DFT results

At the r2SCAN level, cubic Sc₆Sn₂N (No. 225) shows an energy above hull of 35 meV/atom, a cohesive energy of 4.85 eV/atom, a states at Fermi level of 0.61 per eV per atom, an unenhanced Sommerfeld coefficient of 12.96 mJ/(mol K²) and a density of 4.78 g/cm³.
According to r²SCAN+U, Bi2MnPd3O8 (P-1) has an energy above hull of 0.0 meV/atom, a states at Fermi level of 0.26 per eV per atom, an unenhanced Sommerfeld coefficient of 8.5 mJ/(mol K²), a density of 8.65 g/cm³ and a formation energy with spin-orbit coupling of -1.135 eV/atom.
At the r2SCAN level, tetragonal La₅In₂Sn (No. 140) shows an energy above hull of 7 meV/atom, a cohesive energy of 4.10 eV/atom, a states at Fermi level of 0.77 per eV per atom, an unenhanced Sommerfeld coefficient of 14.56 mJ/(mol K²), a density of 6.53 g/cm³ and a formation energy with spin-orbit coupling of -0.642 eV/atom.
At the r2SCAN level, rhombohedral EuPaP₂ (No. 166) shows an energy above hull of 6 meV/atom, a cohesive energy of 5.34 eV/atom, a states at Fermi level of 0.87 per eV per atom, an unenhanced Sommerfeld coefficient of 8.16 mJ/(mol K²), a density of 7.67 g/cm³ and a formation energy with spin-orbit coupling of -1.539 eV/atom.
At the r2SCAN level, tetragonal NbNi₁₂Sb₃ (No. 123) shows an energy above hull of 38 meV/atom, a cohesive energy of 4.50 eV/atom, a states at Fermi level of 0.63 per eV per atom, an unenhanced Sommerfeld coefficient of 23.8 mJ/(mol K²), a density of 9.67 g/cm³ and a formation energy with spin-orbit coupling of -0.126 eV/atom.
According to r2SCAN, rhombohedral LaV₂Fe₉ (No. 166) has an energy above hull of 163 meV/atom, a cohesive energy of 4.53 eV/atom, a states at Fermi level of 0.74 per eV per atom, an unenhanced Sommerfeld coefficient of 20.9 mJ/(mol K²) and a density of 7.26 g/cm³.
According to r2SCAN, Pr3Rh4Sn13 (Pm-3n) (remark: 4f levels left out) has an energy above hull of 0.0 meV/atom, a states at Fermi level of 0.31 per eV per atom, an unenhanced Sommerfeld coefficient of 14.6 mJ/(mol K²), a density of 8.46 g/cm³ and a formation energy with spin-orbit coupling of -0.578 eV/atom.
At the r2SCAN level, tetragonal YRu₄B₄ (No. 86) shows an energy above hull of 7 meV/atom, a cohesive energy of 6.53 eV/atom, a states at Fermi level of 0.78 per eV per atom, an unenhanced Sommerfeld coefficient of 16.47 mJ/(mol K²) and a density of 8.06 g/cm³.
At the r2SCAN level, orthorhombic Ba₂IrCu (No. 38) shows an energy above hull of 68 meV/atom, a cohesive energy of 3.90 eV/atom, a states at Fermi level of 0.24 per eV per atom, an unenhanced Sommerfeld coefficient of 2.28 mJ/(mol K²), a density of 7.42 g/cm³ and a formation energy with spin-orbit coupling of -0.110 eV/atom.
According to r2SCAN, Y4SiCBi (Cmcm) has an energy above hull of 41 meV/atom, a cohesive energy of 5.17 eV/atom, a states at Fermi level of 0.55 per eV per atom, an unenhanced Sommerfeld coefficient of 9.03 mJ/(mol K²), a density of 5.71 g/cm³ and a formation energy with spin-orbit coupling of -0.724 eV/atom.
At the r2SCAN level, orthorhombic YFeGa₂ (No. 65) shows an energy above hull of 142 meV/atom, a cohesive energy of 4.05 eV/atom, a states at Fermi level of 0.46 per eV per atom, an unenhanced Sommerfeld coefficient of 4.32 mJ/(mol K²) and a density of 6.31 g/cm³.
At the r2SCAN level, orthorhombic ordered BaIn₀.₅Al₀.₅ (No. 38) shows an energy above hull of 94 meV/atom, a cohesive energy of 2.86 eV/atom, a states at Fermi level of 0.89 per eV per atom, an unenhanced Sommerfeld coefficient of 4.20 mJ/(mol K²) and a density of 4.44 g/cm³.